First-principles data

compound; symmetry; functional; result
rhombohedral Mn₂InPaO₆ (manganese indium protactinium oxide); R3; HSE06; "computed smallest valence-to-conduction band separation at the same k-point 3.87 eV; computed SOC-corrected band gap 3.62 eV"
tetragonal Ag₂CdSnTe₄ (silver cadmium tin telluride); I4̄2m; r²SCAN; "density 5.851 g/cm³; average nearest-neighbor distance 2.792 Å; a-axis lattice constant 6.457 Å; c 13.03 Å; average Sn-site bond length (4 nearest neighbors) 2.795 Å"